With r2SCAN, we obtain for Au14ZnIn (P4/mmm) a unscreened plasma energy of free electrons of 7.51 eV, a least unscreened plasma energy over polarisations of 7.35 eV, a plasmonic quality −ε1/ε2 at 633 nm of 3.8, a sunlight absorbed by an opaque piece of 20 %, a daylight through a 10 nm film of 56 % and a width of hyperbolic range of 0.00 eV.
With HSE06, we obtain for MgHgTe2 (I-42d) a lowest optical phonon at the zone centre (negative if imaginary) of 29.30 cm⁻¹.
Calculations on SrCaAu4 (P6/mmm) with r2SCAN yield a colour CIELAB (L*) of 76, a colour CIELAB (a*) of -8, a colour CIELAB (b*) of 8 and a colour CIELAB (C*) of 11.
With r²SCAN+D3(BJ)-ATM+SOC, we obtain for Ta2W4C3N3 (P3m1) an energy of formation of -0.48 eV/atom.